Task: estimate the PET-OMat-S (machine-learned potential) result for In₃GaN₄ (R3m, #160).
Answer: volume of the conventional unit cell (hexagonal axes) 360.4 Å³, number of formula units Z 3 and volume per atom 15.01 Å³

Q: What does DFT (PBEsol) give for diaspore (AlO(OH)) (Pnma)?
A: The unit cell volume (16 atoms) is 117.1 Å³ and the volume per atom is 7.320 Å³.